First-principles data

Crystal & Space group & Functional & Result \\
\hline
K$_{3}$OI & P4/mmm, No. 123 & r²SCAN & conventional cell volume 148.9 Å³; number of atoms in the cell 5 \\
Na$_{4}$Au$_{2}$PSb & Amm2, No. 38 & optB88-vdW & unit cell volume 379.5 Å³; number of atoms in the cell 16 \\
KNaTeO3 & P-3 & r²SCAN & cell volume 206.2 Å³; number of atoms in the cell 12 \\
Mg11Zn4ScS16 & I4/mmm & GGA-PBEsol & unit cell volume (64 atoms) 1098 Å³ \\